Simulation summary

With the study of adsorption in HSE06+D4 (starting from r2SCAN+rVV10's structures), we obtain for a (0001)-oriented surface of Mo₂Te₃Se (P6₃/mmc, hexagonal) (slab: large) an E_ads of CO (HSE06+D4) of -0.13 eV.